Computed values

Nb5SiBi2 in I4/mcm | r²SCAN | unit cell volume 604.8 Å³ | number of atoms in the cell 32
NaAg3ZrSe4 in P-43m | HSE06 | unit cell volume (9 atoms) 256.4 Å³
Pb5SSeTe3 in R3m | MACE-MPA-0 (machine-learned potential) (remark: doubtful: it relaxed to a cell whose proportions differ from the given one's by over 8%) | unit cell volume (hexagonal axes) 1280 Å³ | number of formula units Z 3
Ir2NbAl in P4/mmm | r²SCAN | unit cell volume 58.56 Å³ | number of atoms in the cell 4